Computed values

Crystal & Symmetry & Case & Method & Remark & Result \\
\hline
GdRh3B2 & P6/mmm & - & PBEsol & - & resistivity at 300 K (a) 83 μΩ cm; resistivity at 300 K (c) 15 μΩ cm \\
tetragonal Hf$_3$FeRu$_4$ & P4/mmm, No. 123 & - & r2SCAN & - & colour CIELAB (L*) 78; colour CIELAB (a*) 0.00; colour CIELAB (b*) 3; colour CIELAB (C*) 3 \\
triclinic LaYO$_4$ & P1, No. 1 & - & r2SCAN & - & hole mass (harmonic mean over directions) 1.456 m_e; highest zone-centre vibration of the computed cell 843.9 cm⁻¹; energy of mixing from LaO2 and YO2 in the Amm2 structure 13.76 meV/atom \\
HfSi on ZnO(0001) & - & - & r2SCAN with HSE06 band edges & this method failed its lab check & electron barrier -0.88 eV; hole barrier 3.38 eV \\
orthorhombic TiMoB$_3$ & Cmcm, No. 63 & - & r2SCAN & - & bulk modulus 291 GPa \\
orthorhombic LuSn$_2$ & Cmcm, No. 63 & - & r2SCAN & - & percent change of axes for 1 percent of volume (a) 0.27; percent change of axes for 1 percent of volume (b) 0.48; percent change of axes for 1 percent of volume (c) 0.25 \\
K6ICl5 & C2/m & - & r2SCAN + spin-orbit coupling & - & valence spin splitting 0.00 meV; valence spin splitting coefficient α 0.00 eV Å; conduction spin splitting 0.00 meV; conduction spin splitting coefficient α 0.00 eV Å \\
monoclinic Ca$_2$CoIrO$_6$ (010) & P2$_1$/c, No. 14 & top layer O, then O, pattern: 1 of 2 that end so & r2SCAN+U & - & filled surface states above valence top 0.42 eV; tensile surface stress averaged over directions 0.4 N/m \\
monoclinic ordered Cd$_{0.5}$Hg$_{0.5}$Se & Cm, No. 8 & +1.5% biaxial strain in the (001) plane, other dimensions held & PET-MAD-S 1.6+D3(BJ) (machine-learned potential) & - & lowest optical phonon at the zone centre (negative if imaginary) 18.42 cm⁻¹ \\
AsSe & I4/mmm & - & r2SCAN, from the optical spectrum & - & plasma energy of the free electrons 4.41 eV \\
monoclinic C$_{12}$H$_{14}$O$_4$Zn & Cc, No. 9 & - & r2SCAN+rVV10 shifted to the HSE06 gap & - & refractive index at long wavelengths 1.65; electronic permittivity 2.73; refractive index at 589 nm 1.67; birefringence at long wavelengths 0.068; birefringence at 589 nm 0.072; Abbe number 61 \\
orthorhombic Sr$_2$Pd$_4$Si$_3$ & Cmce, No. 64 & - & r2SCAN & - & field gradient Vzz (Sr) 1.76 ×10²¹ V/m²; field gradient's asymmetry (Sr) 0.28; quadrupole coupling size (Sr) 13.0 MHz; highest NQR line (Sr) 2.15 MHz \\